First-principles data

When PtCaSi [Pnma, no. 62] is calculated with SevenNet-l3i5 (machine-learned potential), the volume of the conventional unit cell (Z = 4) is 227.3 Å³ and the volume per atom is 18.94 Å³.
When In2LaNaCl6 [R3, no. 146] is calculated with PET-MAD-S 1.6 (machine-learned potential), the volume of the conventional unit cell (hexagonal axes) is 957.6 Å³, the number of formula units Z is 3 and the volume per atom is 31.92 Å³.
When MoLaO4Cl [Pc, no. 7] is calculated with DFT-r2SCAN, the volume of the conventional unit cell (28 atoms) is 450.5 Å³.
We ran MACE-MPA-0 (machine-learned potential) on NbTiO4 [P4/mmm] and found that its volume of the conventional unit cell is 61.21 Å³ and its number of formula units Z is 1.
When LiNa3B4C4 [P-6m2, no. 187] is calculated with DFT-r2SCAN, the volume of the conventional unit cell is 109.3 Å³ and the number of formula units Z is 1.
When Rb2KFeF5 [Ima2] is calculated with r²SCAN+U, the volume of the conventional unit cell is 653.4 Å³, the number of formula units Z is 4 and the volume per atom is 18.15 Å³.
We ran DFT-PBEsol on NbVC2 [Fd-3m, no. 227] and found that its volume of the conventional unit cell is 633.6 Å³, its number of formula units Z is 16 and its volume per atom is 9.900 Å³.
When AlFeGe [P4/nmm, no. 129] is calculated with HISS, the volume of the conventional unit cell (6 atoms) is 82.64 Å³ and the volume per atom is 13.77 Å³.
We ran r²SCAN+U on NpCe2O6 [P-3m1, no. 164] and found that its volume of the conventional unit cell is 120.6 Å³, its number of atoms in the cell is 9 and its volume per atom is 13.40 Å³.
We ran DFT-r2SCAN on RhScSi [Pnma, no. 62] and found that its volume of the conventional unit cell (Z = 4) is 190.9 Å³.
When cristobalite-type GeO2 [P41212, no. 92] is calculated with DFT-r2SCAN, the volume of the conventional unit cell is 176.6 Å³, the number of atoms in the cell is 12 and the volume per atom is 14.72 Å³.
When Zn5S2SeTe2 [R3m, no. 160] is calculated with PET-OMAD-S+D3(BJ) (machine-learned potential), the volume of the conventional unit cell (hexagonal axes) is 674.3 Å³ and the number of formula units Z is 3.
We ran DFT-r2SCAN on Ti6CuSb2 [P-62m] and found that its volume of the conventional unit cell is 158.8 Å³ and its number of atoms in the cell is 9.
We ran PET-OMAD-S (machine-learned potential) on rhombohedral CsGeBr3 [R3m, no. 160] and found that its volume of the conventional unit cell (hexagonal axes, 15 atoms) is 502.8 Å³ and its volume per atom is 33.52 Å³.
When AlInPSb [Pmm2, no. 25] is calculated with r²SCAN+D4, the volume of the conventional unit cell is 214.9 Å³ and the number of formula units Z is 2.
We ran PET-OMAD-S (machine-learned potential) on Sr4S3Se [Pm-3m, no. 221] and found that its volume of the conventional unit cell (8 atoms) is 219.3 Å³.
When HfF2 [I4/mmm, no. 139] is calculated with DFT (LDA), the volume of the conventional unit cell is 69.70 Å³ and the number of atoms in the cell is 6.
When Pd2Ni7B8 [C2/m, no. 12] is calculated with DFT-r2SCAN, the volume of the conventional unit cell is 586.2 Å³ and the number of formula units Z is 4.
We ran DFT-r2SCAN on SnSi3Ge2C2 [Cm, no. 8] and found that its volume of the conventional unit cell is 265.8 Å³, its number of formula units Z is 2 and its volume per atom is 16.61 Å³.
When alpha-Zr is calculated with DFT (LDA), the volume of the conventional unit cell is 43.70 Å³ and the number of atoms in the cell is 2.
We ran r²SCAN+rVV10 on NbSeSCl2 [P-1, no. 2] and found that its volume of the conventional unit cell (Z = 2) is 230.7 Å³.
When Hg2As2O7 [C2/c, no. 15] is calculated with DFT-r2SCAN, the volume of the conventional unit cell (44 atoms) is 632.3 Å³ and the volume per atom is 14.37 Å³.
We ran DFT-r2SCAN on Ag2ScO4 [I41/a, no. 88] and found that its volume of the conventional unit cell (Z = 4) is 323.7 Å³.
When YAl3N4 [I-42m] is calculated with DFT-PBEsol, the volume of the conventional unit cell is 192.6 Å³ and the number of atoms in the cell is 16.